Simulation summary

- ScPdAl₂ [Cmcm]: r²SCAN shortest Pd–Al bond length 2.52 angstrom, shortest Sc–Pd bond length 2.73 angstrom
- K₂TlLaBr₆ [R3]: r2SCAN+rVV10 E_hull 76 meV atom⁻¹, energy of cohesion 3.59 eV per atom, ρ_calc 3.83 g/cm^3, spin-orbit-corrected formation energy per atom -1.837 eV per atom
- PrPd₂As₂ [I4/mmm]: PBEsol bulk elastic modulus 119 GPa
- Rb2NaVOF5 [I4mm]: r2SCAN+U atomic volume 14.9 Å³ per atom